{"compound": "TcThAsN", "space_group": "P4/nmm", "method": "r2SCAN", "minimum Th–N interatomic distance [Å]": 2.34, "minimum Tc–As interatomic distance [Å]": 2.51}